Formula, Symmetry, Theory, Result
BaPd2GeSb, "P4/nmm, #129", r²SCAN, unit cell volume (10 atoms) 228.1 Å³
TaRuIrCo, "Pmmm, #47", SCAN+rVV10, unit-cell volume 53.65 Å³; number of atoms in the cell 4; volume per atom 13.41 Å³
Na2LaBiS4, "P2/m, #10", r2SCAN+D4, unit cell volume 195.2 Å³; number of formula units Z 1; volume per atom 24.40 Å³
Sc2FeCo3, "P63/mmc, #194", r²SCAN, cell volume V 168.2 Å³; number of atoms in the cell 12
Nb4GaC2P, "P-6m2, #187", optB88-vdW, volume of the unit cell 113.7 Å³; number of atoms in the cell 8
BaPbTe2, "P4/mmm, #123", SCAN, unit cell volume (Z = 1) 157.6 Å³
MgZnGeSiAs4, I-4, r2SCANh, unit cell volume 365.8 Å³; number of atoms in the cell 16; volume per atom 22.86 Å³
LaHg2Bi, "P4/mmm, #123", r2SCAN+rVV10, cell volume V (Z = 1) 110.5 Å³
cubic LaAlO3, -, r²SCAN, volume of the unit cell 54.30 Å³; number of formula units Z 1
Ga7AsP3Sb3, R3, PBEsol, "unit cell volume (hexagonal axes, 42 atoms) 1016 Å³"
ZrOSe, P-4m2, PBEsol, volume of the unit cell 126.4 Å³; number of atoms in the cell 6
Ga4PAs2Sb, "P-4m2, #115", HISS, conventional cell volume 185.3 Å³; number of atoms in the cell 8